First-principles data

Hg2P3Cl (space group C2/c, monoclinic) | r2SCAN+rVV10 | unit cell volume 524.4 Å³ | number of formula units Z 4
SnGeO4 (space group I41md, tetragonal) | SevenNet-l3i5 (machine-learned potential) | unit cell volume 269.3 Å³ | number of formula units Z 4
Mg2TiCd (space group P4/mmm, tetragonal) | PBEsol | unit cell volume 76.83 Å³ | number of atoms in the cell 4
Cd2HgZn3O6 (space group P3m1) | HSE06 | unit cell volume 171.9 Å³ | number of formula units Z 1 | volume per atom 14.32 Å³
ScTe2 (space group Immm, orthorhombic) | r2SCAN+rVV10 | unit cell volume 324.0 Å³ | number of atoms in the cell 12
Zr3Ti2Cu (space group P4/mmm, tetragonal) | SOGGA | unit cell volume 111.0 Å³ | number of formula units Z 1
ordered Mg0.6Cd0.4O (space group Immm, orthorhombic) | PBE | unit cell volume (20 atoms) 225.4 Å³
Sc6Sn2As (space group P-62m, hexagonal) | r²SCAN | unit cell volume 201.4 Å³ | number of atoms in the cell 9